Crystal & Symmetry & System & Method & Result \\
\hline
zinc-blende MgSe & F-43m & Al on Mg's site & the study of a defect in HSE06 (with r2SCAN+rVV10's lattice and size correction) & defect's acceptor level by HSE06, above the valence-band top 3.64 eV \\
β-Al2O4Sr & P6_3, #173 & F atom occupying an O lattice site & the study of a defect in HSE06 (with r2SCAN's lattice and size correction) & defect's acceptor level by HSE06, above the valence-band top 4.92 eV; defect's deepest level by HSE06, from the nearer band edge 0.92 eV; dopant donor level below the conduction-band bottom, by HSE06 0.92 eV \\